Ni3Sr4C5 (space group No. 12) | r2SCAN meta-GGA | solar absorptance at zero transmittance: 64 % | daylight transmittance of a 10 nm film: 45 % | energy width ΔE of the hyperbolic window: 0.00 eV | mean interband ε″ (800–2500 nm): 13
VHSe (space group No. 11) | r²SCAN+rVV10 | solar absorptance at zero transmittance: 60 % | daylight transmittance of a 10 nm film: 36 % | energy width ΔE of the hyperbolic window: 0.00 eV | mean interband ε″ (800–2500 nm): 16
Y2ZrTe4 (space group C2/m) | r²SCAN+rVV10 | solar absorptance at zero transmittance: 65 % | daylight transmittance of a 10 nm film: 49 % | energy width ΔE of the hyperbolic window: 0.00 eV | mean interband ε″ (800–2500 nm): 13
PdSe (space group No. 131) | r2SCAN meta-GGA | solar absorptance at zero transmittance: 55 % | daylight transmittance of a 10 nm film: 26 % | energy width ΔE of the hyperbolic window: 0.00 eV | mean interband ε″ (800–2500 nm): 6.3